Computed values

Formula  Space group  Case  Method  Result
BiSbTe$_{3}$  R3m  p-type carriers  HSE06 + SOC  peak τ-scaled power factor σS²/τ at 300 K 15 ×10¹⁰ W/(m K² s); peak τ-scaled power factor σS²/τ at 600 K 35 ×10¹⁰ W/(m K² s); peak τ-scaled power factor σS²/τ at 900 K 54 ×10¹⁰ W/(m K² s)
Cl$_{9}$Cs$_{3}$Rh$_{2}$  P6$_{3}$/mmc  -  r2SCAN+rVV10  shear modulus μ 10 GPa; Young's modulus E 24 GPa